Calculated properties

Within r2SCAN meta-GGA, Y3CaCO3 [Pm-3m] is found to have a unit cell volume of 115.9 Å³ and a number of formula units Z of 1.

SrCa3Zr4O12 [P42mc] was studied in DFT (PBEsol), where its unit cell volume equals 522.0 Å³ and its number of formula units Z equals 2.

Within DFT (PBEsol), NbTbSi [P4/nmm] is found to have a unit cell volume (6 atoms) of 119.9 Å³ and a volume per atom of 19.99 Å³.

α-molybdenum trioxide [Pnma] was studied in r²SCAN+D4, where its unit cell volume (16 atoms) equals 201.1 Å³.

Within DFT (PBEsol), BiIn2Cu3 [Amm2] is found to have a unit cell volume of 228.3 Å³, a number of formula units Z of 2 and a volume per atom of 19.03 Å³.

YTeBr [Pmmn] was studied in r²SCAN+D4, where its unit cell volume (6 atoms) equals 211.2 Å³.

Within r2SCAN meta-GGA, ScAuBaS3 [P21/m] is found to have a unit cell volume of 278.6 Å³ and a number of atoms in the cell of 12.

YFeSi [P4/nmm] was studied in DFT (PBEsol), where its unit cell volume equals 102.8 Å³, its number of atoms in the cell equals 6 and its volume per atom equals 17.14 Å³.

beta-silver iodide [P63mc] was studied in SCAN, where its unit cell volume (4 atoms) equals 141.4 Å³.

Al4Zn4Fe4Gd [I4/mmm] was studied in PBE+U, where its unit cell volume equals 384.0 Å³ and its number of atoms in the cell equals 26.

Ni7Pt5FeMn3 [P2] was studied in DFT (PBEsol), where its unit cell volume equals 198.4 Å³, its number of atoms in the cell equals 16 and its volume per atom equals 12.40 Å³.

Within r²SCAN+U, CaCuNiF6 [P42nm] is found to have a unit cell volume (18 atoms) of 226.1 Å³ and a volume per atom of 12.56 Å³.

aluminum nitride (AlN) [Fm-3m] was studied in PBEsol+D3, where its unit cell volume (Z = 4) equals 65.97 Å³.

ZrMoS4 [Cmmm] was studied in DFT (PBEsol), where its unit cell volume equals 243.3 Å³ and its number of formula units Z equals 2.

Zr3GaN5 [Cmc21] was studied in r2SCAN meta-GGA, where its unit cell volume equals 897.8 Å³ and its number of atoms in the cell equals 72.

MgGeO2(OH)2 [P21] was studied in HSE06+D3, where its unit cell volume (Z = 2) equals 122.2 Å³.